Rb6CdBr8F32 [P222, No. 16] was studied in r2SCAN+rVV10, where its unit cell volume (47 atoms) equals 855.9 Å³ and its volume per atom equals 18.21 Å³. CaMgS2 [R-3m] was studied in PET-MAD-S 1.6 (machine-learned potential), where its unit cell volume (hexagonal axes) equals 243.2 Å³ and its number of atoms in the cell equals 12. Within r2SCAN-L, PbGe3Te4 [Pm, No. 6] is found to have a unit cell volume of 248.1 Å³, a number of formula units Z of 1 and a volume per atom of 31.01 Å³. Within PET-MAD-S 1.6 (machine-learned potential), Cu2AlF5 [Immm, No. 71] is found to have a unit cell volume (16 atoms) of 172.7 Å³. CoNiSi2P2 [R3m, No. 160] was studied in MACE-MPA-0 (machine-learned potential), where its unit cell volume (hexagonal axes, Z = 3) equals 236.6 Å³. Within DFT-r2SCAN, Pt4Si3Ge [R3m, No. 160] is found to have a unit cell volume (hexagonal axes) of 365.0 Å³, a number of formula units Z of 3 and a volume per atom of 15.21 Å³. SrPd2Cd2 [Pnma, No. 62] was studied in DFT-r2SCAN, where its unit cell volume (20 atoms) equals 457.0 Å³ and its volume per atom equals 22.85 Å³. Within DFT-r2SCAN, NaScSnO4 [P2_1/c, No. 14] is found to have a unit cell volume of 665.8 Å³ and a number of atoms in the cell of 56.